* Cr2AlInSe6 in Cm, without spin polarization: DFT-r2SCAN (remark: doubtful: it includes the strain energy of another functional's geometry) E − E(FM start) 2233 meV per Cr atom